| Crystal | Space group | Functional | Result |
|---|---|---|---|
| monoclinic zirconium dioxide | P2_1/c | DFT (PBE) | unit cell volume 144.4 Å³; number of atoms in the cell 12 |
| cesium tin trichloride | I4/mcm | hybrid DFT (HSE06) | unit cell volume (20 atoms) 695.7 Å³; volume per atom 34.78 Å³ |
| EuHfO6PbTi | F-43m | MACE-MPA-0 (machine-learned potential) | unit cell volume (Z = 4) 531.6 Å³ |
| F6PbRh | R-3 | DFT (r2SCAN) | unit-cell volume (hexagonal axes, 24 atoms) 365.3 Å³ |